Q: What does r2SCAN+rVV10 with HSE06 band edges give for N on S's site in CdS (P63mc) (site 2b at 1/3 2/3 0.96)?
A: The transition level above valence band (+3/+2) is 0.07 eV, the transition level below conduction band (+3/+2) is 2.10 eV, the transition level above valence band (0/-1) is 0.70 eV and the transition level below conduction band (0/-1) is 1.47 eV.

Task: estimate the r2SCAN+rVV10 with HSE06 band edges result for the Ti₂AlN (0001)/SrO₂ (001) interface (remark: this method failed a lab check: a barrier's change between two metals on one substrate).
Answer: electron barrier 1.98 eV and hole barrier 2.72 eV

Task: estimate the DFT-r2SCAN result for Sr₄GaRuO₈ (Cmmm).
Answer: electron effective mass 6.80 electron masses

Task: estimate the DFT-r2SCAN result for Ca₃AuZn (C2/m).
Answer: absorption of a small sphere in water (400 to 700 nm) 54 μm²/μm³ and absorption of a small sphere in water (700 to 1350 nm) 5.0 μm²/μm³

Q: What does DFT-HSE06 give for LiPdCrO₄ (Imma)?
A: The sizes of the largest moments within atomic spheres (Cr) is 2.44 μB.

Q: What does DFT-r2SCAN give for Y5In2Si (Pbam)?
A: The absorption of a small sphere in water (400 to 700 nm) is 20 μm²/μm³ and the absorption of a small sphere in water (700 to 1350 nm) is 5.6 μm²/μm³.

Task: estimate the EAM (force field) result for Pd₃Au (I4/mmm) (at 2 GPa).
Answer: lowest optical phonon at the zone centre (negative if imaginary) 116.7 cm⁻¹

Task: estimate the DFT-r2SCAN result for LaAu₄Ga (Cmcm).
Answer: permittivity at 633 nm (ε1) -11 and permittivity at 633 nm (ε2) 15

Task: estimate the r2SCAN + spin-orbit coupling result for holes in La2Zr2O5S2 (I4/mmm).
Answer: Seebeck coefficient at 900 K (doping 1e+18 per cm³) 713 μV/K, Seebeck coefficient at 900 K (doping 1e+19 per cm³) 516 μV/K, Seebeck coefficient at 900 K (doping 1e+20 per cm³) 323 μV/K and Seebeck coefficient at 900 K (doping 1e+21 per cm³) 167 μV/K

Task: estimate the r2SCAN+rVV10 result for MgGaAlTe₂Se₂ (C2) (at 300 K).
Answer: frequency below which heat is carried in 100 nm grains (50%) 45 cm-1 and frequency below which heat is carried in 100 nm grains (90%) 92 cm-1

Q: What does r2SCAN+rVV10 give for amorphous Al₀.₈₆Hf₀.₁₄O₁.₅₇ (remark: a learned potential made the glass)?
A: The density is 4.347 g/cm³, the Young's modulus is 164.464 GPa, the mean coordination of the cations is 4.895, the mean bond length is 1.866 Å and the formation energy is -3.301 eV/atom.

Task: estimate the DFT-r2SCAN result for Ag₂TeSeS₂ (Cc).
Answer: powder d 71.0 pm/V, largest d with pump and harmonic polarised alike 141 pm/V and Miller ratio 0.106 pm/V